Simulation summary

evGW0 from r²SCAN gives beta-CaSiO3 (No. 2) an evGW0 direct band gap of 8.63 eV.